With r²SCAN, we obtain for Co₃In₄ (R3̄m, No. 166) a mean Bader charge (Co) of -0.31 e and a mean Bader charge (In) of 0.23 e.

Calculations on Fe₃Rh₂Ir₄ (C2/m, No. 12) with r²SCAN yield a mean Bader charge (Fe) of 0.73 e, a mean Bader charge (Rh) of -0.15 e and a mean Bader charge (Ir) of -0.47 e.

Calculations on Zr₆PdP₂ (P6̄2m, No. 189) with r²SCAN yield a mean Bader charge (Zr) of 1.02 e, a mean Bader charge (Pd) of -2.18 e and a mean Bader charge (P) of -1.97 e.

Calculations on Er3Ni19B10 (C2/m) with r²SCAN yield a mean Bader charge (Er) of 1.67 e, a mean Bader charge (Ni) of -0.10 e and a mean Bader charge (B) of -0.32 e.

Calculations on KBaPS₄ (Pnma, No. 62) with r²SCAN+rVV10 yield a mean Bader charge (K) of 0.86 e, a mean Bader charge (Ba) of 1.51 e, a mean Bader charge (P) of 1.60 e and a mean Bader charge (S) of -0.99 e.

Calculations on TiRhIrCu (Pmmm) with r²SCAN yield a mean Bader charge (Ti) of 1.57 e, a mean Bader charge (Rh) of -0.61 e, a mean Bader charge (Ir) of -0.99 e and a mean Bader charge (Cu) of 0.03 e.

Calculations on GdFe₂AsN (Cmcm, No. 63) with r²SCAN yield a mean Bader charge (Gd) of 1.75 e, a mean Bader charge (Fe) of 0.50 e, a mean Bader charge (As) of -1.10 e and a mean Bader charge (N) of -1.66 e.

With r²SCAN, we obtain for Pd₂AsO₄ (P1̄, No. 2) a mean Bader charge (Pd) of 1.08 e, a mean Bader charge (As) of 1.79 e and a mean Bader charge (O) of -0.99 e.